r2SCAN gives LiMnZrS4 (Imma) a formation energy of -1.43 eV/atom.

PET-OMat-S (machine-learned potential) predicts that NpSb (P4/mmm) has a formation energy of -0.23 eV/atom.